Computed values

When neutral aluminum on the cobalt site (site 1 of 3) in Al7Co5Ni2 (No. 2) (simulation box of 28 atoms) is calculated with DFT (r2SCAN), the largest shift of a host atom is 0.142 Å.